Computed values

According to r²SCAN+D3(BJ)-ATM+SOC, LaScIn₂N₄ [Cmmm] has a unit cell volume (Z = 2) of 218.7 Å³.
According to r²SCAN+rVV10, CaSnSe₂ [R-3m] has a volume of the conventional unit cell (hexagonal axes, Z = 3) of 321.5 Å³.
At the r2SCAN level, Ca3Ag9Al2 [Immm] shows a unit cell volume (28 atoms) of 588.3 Å³.
At the r2SCAN level, ScTaC2 [I41/amd] shows a cell volume of 185.6 Å³ and a number of atoms in the cell of 16.
According to r2SCAN, WNi₉Pt₂ [C2/m] has a unit cell volume (24 atoms) of 281.8 Å³ and a volume per atom of 11.74 Å³.
According to mBEEF, Y₂ZrP₃ [P-3m1] has a unit cell volume of 127.0 Å³ and a number of formula units Z of 1.
According to SevenNet-l3i5 (machine-learned potential), Ru₂Te [P6₃/mmc] has a unit cell volume of 111.0 Å³ and a number of atoms in the cell of 6.
At the SCAN+rVV10 level, NiSi [Pmmn] shows a cell volume of 44.62 Å³ and a number of atoms in the cell of 4.
At the PET-OMAD-S (machine-learned potential) level, ZrO₂ [Pca2₁] shows a unit cell volume of 134.5 Å³, a number of atoms in the cell of 12 and a volume per atom of 11.21 Å³.
According to r2SCAN, cubic K₂SiF₆ [Fm-3m] has a unit cell volume (36 atoms) of 518.9 Å³ and a volume per atom of 14.41 Å³.
According to PBEsol, La₂Ni₂I [P6₃/mmc] has a unit cell volume (Z = 2) of 248.9 Å³.
At the r2SCAN level, ZnGa₄As₄Te [I-4] shows a unit cell volume (Z = 2) of 478.6 Å³.
At the PBEsol level, YNi₂B₂Ge [I4/mmm] shows a conventional cell volume (12 atoms) of 154.7 Å³.
At the PBE level, TiVGe2Si2 [F222] shows a cell volume of 347.7 Å³, a number of formula units Z of 4 and a volume per atom of 14.49 Å³.
At the r²SCAN+rVV10 level, B₅C₆N₅ [P-6m2] shows a unit cell volume (16 atoms) of 140.3 Å³ and a volume per atom of 8.770 Å³.
At the r2SCAN level, Zr5C3As2 [R-3m] shows a cell volume V (hexagonal axes) of 473.4 Å³, a number of atoms in the cell of 30 and a volume per atom of 15.78 Å³.